Compound; Space group; Functional; Result
LiNaO; P4/nmm; r2SCANh; "conventional cell volume 58.80 Å³; number of formula units Z 2"
Cd3HgO4; P2/m; rVV10; "conventional cell volume 112.3 Å³; number of formula units Z 1"
Sn2Pb4Te3Se3; C2/m; PET-OMAD-S (machine-learned potential); "unit cell volume 722.2 Å³; number of atoms in the cell 24"
A15 Nb3Pt; Pm-3n; r²SCAN; volume of the conventional unit cell (Z = 2) 138.2 Å³
U2MnK2S6; C2/m; r2SCAN+rVV10; cell volume (Z = 2) 592.7 Å³
CoPt4Fe5; Pmmm; MACE-MPA-0 (machine-learned potential); unit cell volume (10 atoms) 135.9 Å³
ReB; Cmcm; r2SCAN+rVV10; "unit cell volume 80.60 Å³; number of formula units Z 4"
Sc2Co2Mg3O8; C2/m; HSE; "unit cell volume 312.9 Å³; number of formula units Z 2"
Y3La2Si3C; P6_3/mcm; r²SCAN; volume of the conventional unit cell (18 atoms) 434.3 Å³
Au2KP2; I4/mmm; BEEF-vdW; conventional cell volume (Z = 2) 210.5 Å³
α-germanium; -; DFT-LDA; "unit cell volume 178.6 Å³; number of atoms in the cell 8"
Na3CePr2S6; C2/m; r2SCAN+rVV10; "unit cell volume (Z = 2) 587.8 Å³; volume per atom 24.49 Å³"
NbNi2O5; Cc; r2SCAN+U; "conventional cell volume 340.2 Å³; number of formula units Z 4; volume per atom 10.63 Å³"
Ca6SSe5; C2/m; GGA-PBEsol; "cell volume V 594.5 Å³; number of atoms in the cell 24; volume per atom 24.77 Å³"
Ga2AlAs3; Cm; MACE-MPA-0 (machine-learned potential); "cell volume (24 atoms) 565.5 Å³; volume per atom 23.56 Å³"
2H-molybdenum(IV) telluride; -; DFT-LDA; "unit-cell volume 144.3 Å³; number of formula units Z 2"
lanthanum sesquioxide; C2/m; PET-OMat-S+D3(BJ) (machine-learned potential); unit-cell volume (10 atoms) 162.0 Å³
YAgS2; R3m; HSE; "volume of the unit cell (hexagonal axes) 285.2 Å³; number of atoms in the cell 12"
BiInNa2; Fm-3m; r²SCAN; "unit cell volume 439.4 Å³; number of atoms in the cell 16"
Al5AgMoW; P4/mmm; PET-MAD-S 1.6 (machine-learned potential); volume of the unit cell (Z = 1) 122.5 Å³
Zn2Rh3Th; P-3m1; r²SCAN; "unit cell volume 97.86 Å³; number of formula units Z 1"
SnPt2ZrCa; I-4m2; vdW-DF3-opt2; cell volume V (Z = 2) 219.3 Å³
Co3Hf2Si; P6_3/mmc; MACE-MPA-0 (machine-learned potential); "volume of the unit cell 164.3 Å³; number of atoms in the cell 12"
AcZnPO; P4/nmm; r²SCAN; cell volume V (8 atoms) 155.5 Å³